Calculated properties

| compound | symmetry | method | remark | result |
|---|---|---|---|---|
| KI | No. 225 | r²SCAN+rVV10, at 300 K with vibrations | - | volume of the unit cell (Z = 4) 355.4 Å³ |
| rock-salt YSb | No. 225 | r²SCAN+rVV10 | - | unit-cell volume 236.5 Å³; number of formula units Z 4 |
| Cu5SeS4 | C2/m | r²SCAN+rVV10 | - | unit cell volume 1373 Å³; number of formula units Z 8 |
| InGeS | No. 164 | r²SCAN+rVV10 | - | unit-cell volume 151.4 Å³; number of atoms in the cell 6 |
| CuCaO2 | No. 65 | DFT-HSE06 | - | cell volume 93.78 Å³; number of atoms in the cell 8; volume per atom 11.72 Å³ |
| PdSeS | No. 29 | DFT-r2SCAN | doubtful: it relaxed to a cell whose proportions differ from the given one's by over 8% | volume of the unit cell 260.2 Å³; number of atoms in the cell 12 |
| C20H18O2 | No. 2 | r²SCAN+rVV10 | - | unit cell volume (Z = 2) 694.4 Å³; volume per atom 8.680 Å³ |
| Y3Zn3Ga | Imm2 | DFT-r2SCAN | - | unit cell volume (Z = 2) 309.3 Å³ |
| NaTaN2 | I-42d | DFT-PBEsol | - | volume of the unit cell (16 atoms) 247.8 Å³; volume per atom 15.49 Å³ |
| PbTlRbO2 | No. 12 | r²SCAN+rVV10 | - | unit cell volume 433.8 Å³; number of atoms in the cell 20 |
| Ba2MgGe2 | P4/mbm | DFT-r2SCAN | - | conventional cell volume 312.1 Å³; number of formula units Z 2 |
| Ni2Cu2RhTa | No. 44 | DFT-HSE06 | - | unit cell volume 147.3 Å³; number of atoms in the cell 12; volume per atom 12.28 Å³ |